Computed values

Q: What does DFT (r2SCAN) give for Al$_{3}$NP$_{2}$ in Imm2?
A: The volume is 16 Å³/atom.

Task: estimate the r²SCAN+rVV10 result for Mg$_{2}$ZnBi$_{2}$ in P3m1.
Answer: nearest neighbours (Zn–Bi) 2.85 Å and nearest neighbours (Mg–Bi) 2.87 Å